PdNi2Zn3 (P4/mmm, No. 123) was studied in HSE, where its unit cell volume (Z = 1) equals 75.71 Å³.
Within r²SCAN+rVV10, Rb2Ti3InBi4 (R-3m, No. 166) is found to have a unit cell volume (hexagonal axes, 30 atoms) of 913.2 Å³.
Within rVV10, MnCoO4 (P2_1, No. 4) (remark: doubtful) is found to have a unit cell volume of 125.0 Å³ and a number of formula units Z of 2.
Within PET-MAD-S 1.6 (machine-learned potential), ScAu8Ag2 (C2/m, No. 12) is found to have a unit cell volume of 391.9 Å³ and a number of atoms in the cell of 22.
Within r²SCAN, Na2CuAs (Cmcm, No. 63) is found to have a unit cell volume of 332.9 Å³ and a number of atoms in the cell of 16.
Ga3Ge2 (R-3m, No. 166) was studied in rVV10, where its unit cell volume (hexagonal axes) equals 303.9 Å³ and its number of atoms in the cell equals 15.
Within SCAN+rVV10, GeTe3 (P4/mmm) is found to have a unit cell volume (Z = 1) of 115.7 Å³ and a volume per atom of 28.94 Å³.
Tl2HBr3 (C2/c, No. 15) was studied in r²SCAN+rVV10, where its unit cell volume equals 696.7 Å³ and its number of atoms in the cell equals 24.